First-principles data

formula; space group; method; result
stannite-type SnHgCu2Te4; -; optPBE-vdW; "volume of the conventional unit cell 508.9 Å³; number of formula units Z 2; volume per atom 31.81 Å³"
calcium actinium platinum germanide (Ca2AcPtGe2); Pnma; r2SCAN; "volume of the conventional unit cell 644.9 Å³; number of formula units Z 4"
Ca3NSb; Pm-3m; r2SCAN; "volume of the conventional unit cell 114.7 Å³; number of atoms in the cell 5; volume per atom 22.93 Å³"
lithium iridium sulfide (LiIrS2); P-3m1; PET-OMat-S (machine-learned potential); "volume of the conventional unit cell 64.41 Å³; number of atoms in the cell 4; volume per atom 16.10 Å³"
lanthanum orthoborate; R3m; r2SCAN; "volume of the conventional unit cell (hexagonal axes, Z = 3) 183.3 Å³; volume per atom 12.22 Å³"
CsSe2O6; Fd-3m; r2SCAN+D4; "volume of the conventional unit cell 934.8 Å³; number of formula units Z 8; volume per atom 12.98 Å³"
strontium scandium zirconium nitride (SrScZrN3); P2/c; r2SCAN; volume of the conventional unit cell (Z = 8) 644.2 Å³
Ni3CuSn3 intermetallic; Cm; MACE-MPA-0 (machine-learned potential); "volume of the conventional unit cell 235.9 Å³; number of formula units Z 2"
Hf2CrZn intermetallic; P4/mmm; r2SCAN; "volume of the conventional unit cell 68.82 Å³; number of atoms in the cell 4"
V5O9B; Cmc21; r2SCAN+U; "volume of the conventional unit cell (60 atoms) 777.6 Å³; volume per atom 12.96 Å³"
Au7Bi2; R-3m; r2SCAN; volume of the conventional unit cell (hexagonal axes, 54 atoms) 1144 Å³
BaGe3Te4; Pm; PBEsol; "volume of the conventional unit cell 239.7 Å³; number of formula units Z 1"
tin indium nitride (Sn2InN); R-3m; r2SCAN+SOC; "volume of the conventional unit cell (hexagonal axes) 249.9 Å³; number of formula units Z 3; volume per atom 20.83 Å³"
TiSTe; P3m1; rev-vdW-DF2; "volume of the conventional unit cell (9 atoms) 209.7 Å³; volume per atom 23.30 Å³"
NbRh; P4/mmm; PET-OMat-S (machine-learned potential); volume of the conventional unit cell (Z = 1) 32.02 Å³
ZrTeH2; R-3m; optB88-vdW; "volume of the conventional unit cell (hexagonal axes) 362.3 Å³; number of atoms in the cell 24"
Zn6Se5Te; P-3m1; r2SCAN; "volume of the conventional unit cell (Z = 1) 234.8 Å³; volume per atom 19.56 Å³"
Ba4NiPd intermetallic; C2/c; r2SCAN+rVV10; "volume of the conventional unit cell 1019 Å³; number of formula units Z 4"
CaMg2Pt2 intermetallic; I4/mmm; HSE06; "volume of the conventional unit cell 206.5 Å³; number of formula units Z 2"
Zr5GeBi2; Pbam; r2SCAN; volume of the conventional unit cell (16 atoms) 368.0 Å³
CaWO4; I41/a; SCAN; "volume of the conventional unit cell 309.1 Å³; number of formula units Z 4"
NiAu4Cu intermetallic; P4/mmm; r2SCAN+rVV10; "volume of the conventional unit cell 90.54 Å³; number of atoms in the cell 6"
HgBeGe2As4; I-42m; HSE06; "volume of the conventional unit cell 356.3 Å³; number of atoms in the cell 16"
pyrite-type zinc disulfide; -; PBE; "volume of the conventional unit cell 215.9 Å³; number of formula units Z 4; volume per atom 17.99 Å³"
strontium calcium fluoride (SrCa2F6); C2/m; PBE; "volume of the conventional unit cell 268.2 Å³; number of atoms in the cell 18"
In2CuGeO6; Pbcm; r2SCAN; volume of the conventional unit cell (Z = 4) 461.6 Å³
Ti2Sr2P2OF2; I4/mmm; BLYP; "volume of the conventional unit cell 325.1 Å³; number of atoms in the cell 18"
barium copper indium hydride (BaCuInH6); F-43m; MACE-MPA-0 (machine-learned potential); "volume of the conventional unit cell (36 atoms) 469.7 Å³; volume per atom 13.05 Å³"
Ir4SiGe3; Cm; PBE; "volume of the conventional unit cell 261.6 Å³; number of formula units Z 2"
Rb2ZrClI3Br2; Cm; PBEsol; volume of the conventional unit cell (Z = 2) 668.7 Å³
erbium trichloride; Fddd; r2SCAN+rVV10; volume of the conventional unit cell (Z = 16) 1893 Å³
Al3GaP4; P-43m; rSCAN; "volume of the conventional unit cell 164.0 Å³; number of atoms in the cell 8"